Formula & Symmetry & Functional & Average Bader volume of Na [Å³] & Average Bader volume of B [Å³] & Average Bader volume of C [Å³] & Average Bader volume of H [Å³] & Average Bader volume of F [Å³] \\
\hline
NaBC6H3F5 & P21 & r2SCAN+rVV10 & 9.0 & 3.3 & 8.8 & 10.4 & 15.0 \\